La₄Cu [I4/m, tetragonal] was studied in r2SCAN, where its total spin moment per formula unit equals 0.00 μB.
RbCaLuSe₃ [P2₁/m, monoclinic] was studied in r2SCAN+rVV10, where its total spin moment per formula unit equals 0.00 μB.
Within optB86b-vdW, gadolinium ferrite perovskite (remark: in its own antiferromagnetic order) is found to have a total spin moment per formula unit of 0.00 μB.
Within r2SCAN, KOsBeH₇ [P1, triclinic] is found to have a total spin moment per formula unit of 0.00 μB.
Within optB88-vdW, lacunar spinel GaV4Se8 [F-43m] is found to have a total spin moment per formula unit of 5.00 μB.
Within PBEsol+SOC, YCo₂In [P6₃/mmc, hexagonal] (remark: another spin order may be lower) is found to have a total spin moment per formula unit of 1.77 μB.
SmHO [F4̄3m, cubic] was studied in r2SCAN (remark: 4f moments left out), where its total spin moment per formula unit equals 0.00 μB.
Ba₂Zn [I4/mmm, tetragonal] was studied in optB86b-vdW, where its total spin moment per formula unit equals 0.00 μB.
Within PBE+D3(BJ), 2H-vanadium(IV) sulfide [P6₃/mmc, hexagonal] (remark: other calculations of this phase find no net moment) is found to have a total spin moment per formula unit of 0.79 μB.
Within optB86b-vdW, SnGeS₂ [R3m, rhombohedral] is found to have a total spin moment per formula unit of 0.00 μB.
Ta₂W₂Ni [I4/mmm, tetragonal] was studied in PBE, where its total spin moment per formula unit equals 0.2 μB.
Within r2SCAN, CuV2O6 [P-1] (remark: the magnetic order is undecided) is found to have a total spin moment per formula unit of 1.00 μB.